Simulation summary

Zr3Ni6Zn2 intermetallic in Im-3m, #229
functional: DFT-r2SCAN
E_hull: 13 meV atom⁻¹
E_coh per atom: 4.78 eV per atom
DOS(E_F): 0.57 per eV per atom
γ_bare: 14.7 mJ/(mol K²)
ρ_calc: 8.13 g/cc

HfZrPtCu intermetallic in Amm2, #38
functional: DFT-r2SCAN
E_hull: 23 meV atom⁻¹
E_coh per atom: 6.08 eV per atom
DOS(E_F): 0.70 per eV per atom
γ_bare: 6.60 mJ/(mol K²)
ρ_calc: 12.07 g/cc
formation energy E_f calculated with spin–orbit coupling (SOC): -0.675 eV per atom